## Sn2SeTe (#166)
SevenNet-l3i5 (machine-learned potential) results
volume of the unit cell (hexagonal axes, 12 atoms): 361.5 Å³